DFT results

| Formula | Symmetry | Case | Method | Change in volume [%] |
|---|---|---|---|---|
| Al2B3N5 | R3m | at 5 GPa | DFT (r2SCAN) | -1.707 |